[r2SCAN+rVV10] Rb2MnTe2 (space group Ibam, #72): distance to the convex hull = 0.0 meV per atom, E_coh = 3.11 eV atom⁻¹, ρ = 4.12 g/cc, ΔHf (incl. SOC) = -1.073 eV atom⁻¹
[r2SCAN+U] Cs2U(PO4)2 (space group P-3m1, #164): nearest-neighbour P–O distance = 1.51 Å, nearest-neighbour U–O distance = 2.25 Å, nearest-neighbour Cs–O distance = 2.95 Å
[r²SCAN] MnPt9Cu2 (space group P4/mmm, #123): largest local spin moment inside an integration sphere = 4.08 μB
[r²SCAN] Gd5In3 (space group I4/mcm, #140): Gd-5d N(EF) per eV per Gd atom = 0.84, Gd-4f N(EF) per eV per Gd atom = 0.030, In-5s N(EF) per eV per In atom = 0.023, In-5p N(EF) per eV per In atom = 0.54
[HSE06] Cs3Na2VF9 (space group C2/m): theoretical VBM–CBM gap = 3.37 eV
[WC] LiAlH2 (space group Cmcm, #63): DOS near EF (about ±0.2 eV) = 0.074 states/eV per atom
[HSE06] TlNbB2O6 (space group Pna21, #33): theoretical VBM–CBM gap = 4.80 eV
[r2SCAN+rVV10] CsYGeCl6 (space group P312, #149): ρ = 2.70 g/cc
[r²SCAN] Ti8C5 (space group R-3m, #166): magnetic moment = 0.00 Bohr magnetons per atom
[SevenNet-0 (machine-learned potential)] CsMgAgTe2 (space group Cmme, #67): minimum optical phonon frequency ω_min at the Γ point (imaginary modes negative) = 16.24 cm⁻¹
[r2SCAN+rVV10] Rb2HgS2 (space group Pbcm): distance to the convex hull = 15 meV per atom, E_coh = 2.71 eV atom⁻¹, ρ = 4.35 g/cc, ΔHf (incl. SOC) = -1.004 eV atom⁻¹
[r²SCAN] Sr2TmSbO6 (space group P21/c), at 600 K: median MFP of heat-carrying phonons = 14 nm, thermal-conductivity-weighted median phonon group velocity = 2.9 km s⁻¹, median phonon lifetime (heat-carrying modes) = 4.5 ps